Calculated properties

According to DFT-r2SCAN, Sr2CaTaO6 (P2_1/c, no. 14) has a unit cell volume (Z = 2) of 287.0 Å³.